BaCa₂Zn (P4mm, tetragonal) by r2SCAN => unscreened free-carrier plasma energy ħω_p 2.96 eV, minimum principal-axis bare plasma energy ħω_p,min 2.33 eV, lowest volume plasmon energy Ep 8.51 eV, −Re(ε)/Im(ε) at a wavelength of 633 nm 1.1, solar absorptance αs (opaque) 36 %, light transmittance τv of a 10 nm layer 51 %
CrSiAsO (Pmc2₁, orthorhombic) by r2SCAN => relative change in magnetic moment per unit volumetric strain, (dM/M)/(dV/V) 0.55, K 90.3 GPa
MnP-type NiSi (Pnma) by r2SCAN => CIELAB lightness L* 77, CIELAB a* -4, CIELAB b* 4, CIELAB chroma 5
FeNi₂Rh₉ (P4/mmm, tetragonal) by r2SCAN => density of electronic states at εF 0.94 per eV per atom
HfV₂B₄ (Immm, orthorhombic) by r2SCAN => electric field gradient Vzz at Hf -5.82 ×10²¹ V/m², quadrupole asymmetry parameter for hafnium 0.51, abs(CQ) for Hf 475 MHz, highest-frequency Hf NQR line 99.0 MHz, electric field gradient Vzz at V -3.42 ×10²¹ V/m², quadrupole asymmetry parameter for vanadium 0.71
Sr3Te2S (I4/mmm) by r²SCAN+rVV10 => heat of formation -2.13 eV per atom
TiPH (P-6m2) by r2SCAN => solar absorptance αs (opaque) 48 %, light transmittance τv of a 10 nm layer 20 %, energy width ΔE of the hyperbolic window 0.00 eV, interband ε2 averaged over 800–2500 nm 19
Ca₃TiO₄ (R-3m, rhombohedral) by r²SCAN+U => cell volume per atom 12.8 Å3/atom
CaNi2Cu (R3m) by r2SCAN => calcium 3d density of states at the Fermi energy per eV per calcium atom 0.14, nickel 3d density of states at the Fermi energy per eV per nickel atom 0.64, copper 3d density of states at the Fermi energy per eV per copper atom 0.12
matlockite-type SrFI by AK13 => calculated minimum direct band gap 6.061 eV
sinoite (disilicon dinitride oxide), vacancy–vacancy complex (V_O–V_Si) by HSE06 => total spin moment for q = -1 1 Bohr magnetons, total spin moment for q = -2 0 Bohr magnetons
Hg2PaBr4 (C2/m) by r²SCAN+rVV10 shifted to the HSE06 gap => long-wavelength refractive index 2.21, optical dielectric constant 4.88, n(589 nm) 2.34, Δn(λ → ∞) 0.090, birefringence at 589 nm 0.204, direct-transition absorption onset at α = 1 × 10⁴ cm⁻¹ 1.76 eV
rock-salt YN (Fm-3m), N vacancy by r²SCAN with HSE06 band edges (remark: further charges may be stable; Its formation energy is below zero at every Fermi level, so either the crystal takes up this defect in bulk, or a competing phase that would limit it isn't listed) => number of unpaired electrons (q = +2) 1
BaGa4 (I4/mmm) by r2SCAN => CIELAB lightness L* 81, CIELAB a* 1, CIELAB b* -3, CIELAB chroma 4
NbFeRh₂ (P4/mmm, tetragonal) by r2SCAN => cell volume per atom 14.2 Å3/atom
Sm₄Co₃Ga₁₆ (P4/mmm, tetragonal) by r2SCAN => interband ε2 averaged over 800–2500 nm 36
K2NaFeO3 (Cmme) by HSE06 => max abs(m) in Fe atomic spheres 3.70 Bohr magnetons, max abs(m) in O atomic spheres 0.20 Bohr magnetons
WIr₃/diamond (111) Schottky junction by r2SCAN => interfacial energy γ 4.21 J m-2
(110)-oriented Cd₃BeS₄ surface (I-42m, tetragonal), top layer S, then 2 Cd, from the bulk band edges by HSE06 => E_vac − E_CBM 3.92 eV
Sc₂MgIr₄Ga (P4/mmm, tetragonal) by r2SCAN => worst-axis ρ0λ 13.9 ×10⁻¹⁶ Ω m²
Ti₆Ge₂Sb (P-62m, hexagonal) by r2SCAN => B0 132 GPa
TaSi₂/AlN (000-1) Schottky junction by r2SCAN => interfacial energy γ 2.82 J m-2
Gd2O3 (R-3c) by r²SCAN and HSE06 => highest polar LO phonon frequency 595 cm-1
Sc₄TiRu₅ (P4/mmm, tetragonal) by r2SCAN => interband part of Im ε(ω) at a photon energy of 3 eV 19, interband part of Im ε(ω) at a photon energy of 5 eV 13